First-principles data

AlScCa3Sb4 (space group C2, #5) by r2SCAN => magnetic moment per atom 0.00 μB per atom
AcAgCs2I6 (space group P-3m1, #164) by r2SCAN+rVV10 => actinium 5f band centre (filled states only, valence band top at zero) -2.24 eV, per-atom electron population of the occupied I(5p) states 5.4, iodine 5p band centre (filled states only, valence band top at zero) -1.62 eV
W2Ta3 (space group C2/m) by PBEsol (remark: without LO-TO splitting) => highest optical phonon frequency at Γ 186 cm^-1
Mn9Li3O16 (space group C2, #5) by r2SCAN+U => calculated density 4.45 g/cm3, formation energy with respect to competing phases 24 meV atom⁻¹, N(EF) 0.06 per eV per atom
UCs3F8 (space group P63mc, #186) by r2SCAN+U => ΔE_hull 0.0 meV atom⁻¹, calculated density 5.12 g/cm3
PbFBr (space group C2/m) by rev-vdW-DF2 => conduction-band effective mass 0.66 m_0
Ba2AlTaO6 (space group Fm-3m), at 2 GPa by r2SCAN+D3(BJ)-ATM => theoretical smallest direct gap 4.165 eV
Ga6InP2As5 (space group Imm2, #44), neutral Ga monovacancy (site 5 of 6), 28-atom simulation cell by HSE06 => theoretical max. energy gap near EF 0.993 eV, theoretical HOMO-LUMO gap 0.000 eV
ScBiTeO6 (space group P-31c, #163), hole transport by HSE06 + spin-orbit coupling => peak relaxation-time-normalized power factor at 300 K with S at least 100 μV K⁻¹ in absolute value 3.1 ×10¹⁰ W/(m K² s), peak relaxation-time-normalized power factor at 600 K with S at least 100 μV K⁻¹ in absolute value 24 ×10¹⁰ W/(m K² s)
CoSmSi2 (space group Cmcm, #63) by r2SCAN => g(EF) 0.46 per eV per atom
Mo2C(111) (ζ-Fe2N type) with a Fe(110) overlayer by r2SCAN+rVV10 => interface separation energy 4.06 J m-2, adhesion work (no more than twice the surface energy of the metal) 4.06 J m-2, angle of contact 65 degrees, interlayer distance at the interface 1.48 Å
In2Ag2GeSe6 (space group Cc, #9), hole transport by r2SCAN + spin-orbit coupling (remark: The undoped crystal's own electrons and holes change the coefficient by 10 μV/K or more up to 10¹⁹ per cm³ at 900 K, and the second set's often at heavier doping and lower temperature too. Those values, of which some even have their sign reversed, hang on the gap, and on giving electrons and holes the same relaxation time. r2SCAN usually makes a gap too narrow. HSE06 gives these bands a gap of 1.34 eV) => maximum power factor divided by relaxation time at 300 K 5.4 ×10¹⁰ W/(m K² s), maximum power factor divided by relaxation time at 600 K 14 ×10¹⁰ W/(m K² s), maximum power factor divided by relaxation time at 900 K 21 ×10¹⁰ W/(m K² s)